DFT results

Cd8SeS3Te4 in Pm, at 4 GPa; Stillinger-Weber (force field); volume 27 Å³ per atom